Computed values

crystal & case & theory & formation enthalpy [eV per atom] \\
\hline
Hf$_3$ZrSn$_4$Te$_{16}$ & atomically thin sheet & DFT (LDA) & -0.4 \\